DFT results

With r2SCAN+DMFT at 600 K with a fixed double counting, we obtain for tetragonal CaNi2SiAs (space group I4mm, No. 107) a magnetic ions' share of the states at the poorer edge of the gap by DMFT, taken as 0 if there is no gap or a wide band sets it of 0.00 %.

With r2SCAN+DMFT at 600 K with a fixed double counting, we obtain for tetragonal Li8Fe7CoAs8 (space group P-4m2, No. 115) (double counting: fixed, bands: r2scan, kelvin: 600) a magnetic ions' share of the states at the poorer edge of the gap by DMFT, taken as 0 if there is no gap or a wide band sets it of 0.00 %.